First-principles data

La2RhAu (P21/m) by DFT-r2SCAN => conventional cell volume 208.6 Å³, number of atoms in the cell 8
Cu₂ZrTeI₄ (I4/m) by r²SCAN+rVV10 => volume of the conventional unit cell (Z = 2) 492.5 Å³
BaLaCu₂O₄ (Pmma) by DFT-HSE06 => volume of the unit cell 249.4 Å³, number of atoms in the cell 16
SnZn₂O₃ (P3m1) by DFT-PBE => volume of the unit cell (6 atoms) 86.34 Å³
Li₂SrSnTe₄ (I4̄2m) by r²SCAN+rVV10 => conventional cell volume 506.2 Å³, number of formula units Z 2, volume per atom 31.64 Å³
Mg₄Al₁₅Si₁₃N₃₅ (P3m1) by DFT-r2SCAN => conventional cell volume (Z = 1) 723.6 Å³
W₂Mo₂S₅Te₃ (Cm) by PBE+D3(BJ) => cell volume 499.3 Å³, number of atoms in the cell 24
TiWIrCu (P4mm) by RPBE => volume of the conventional unit cell (4 atoms) 59.74 Å³
MgZnTi₂O₆ (R3) by DFT-PBE => unit cell volume (hexagonal axes) 317.0 Å³, number of formula units Z 3
K₄PbSnGe₂ (I4̄) by r²SCAN+rVV10 => unit cell volume (64 atoms) 2182 Å³
chalcopyrite zinc tin diarsenide by DFT-HSE06 => cell volume (Z = 4) 408.2 Å³
Cu₃Sb₂ (Pn3̄m) by DFT-PBEsol => volume of the conventional unit cell 204.9 Å³, number of atoms in the cell 10, volume per atom 20.49 Å³
ordered AlP₀.₄As₀.₆ (I4̄m2) by DFT-r2SCAN => unit-cell volume 437.5 Å³, number of atoms in the cell 20
CrRu₂Zn (P4/mmm) by MACE-MPA-0 (machine-learned potential) => unit-cell volume 53.70 Å³, number of atoms in the cell 4, volume per atom 13.43 Å³
CdHgS2 (P-4m2) by DFT-PBE => conventional cell volume 106.7 Å³, number of formula units Z 1, volume per atom 26.67 Å³
antimonselite (antimony(III) selenide) by r²SCAN+D3(BJ) => unit-cell volume 551.7 Å³, number of atoms in the cell 20